[r2SCAN] Be4HgTeSe3 [R3m, rhombohedral]: volume of the unit cell (hexagonal axes) = 1601 Å³, number of formula units Z = 9
[MACE-MPA-0 (machine-learned potential)] Zr2Y2Se7 [C2/m, monoclinic]: volume of the unit cell (22 atoms) = 730.5 Å³
[r2SCAN+U] V4KO8 [C2/m, monoclinic]: volume of the unit cell (52 atoms) = 582.9 Å³, volume per atom = 11.21 Å³
[PBE] Sn2SiGe5 [P3m1, trigonal]: volume of the unit cell = 211.2 Å³, number of formula units Z = 1
[r2SCAN+rVV10] AlRbH4 [I41/amd, tetragonal]: volume of the unit cell (Z = 4) = 389.3 Å³
[r2SCAN] Ba3PCl3 [Pm-3m, cubic]: volume of the unit cell (Z = 1) = 261.9 Å³
[PBEsol] Hf3Ti3Mo2N4 [C2]: volume of the unit cell = 321.1 Å³, number of atoms in the cell = 24, volume per atom = 13.38 Å³
[r2SCAN] ZrTi3In2N2 [P3m1]: volume of the unit cell = 121.0 Å³, number of formula units Z = 1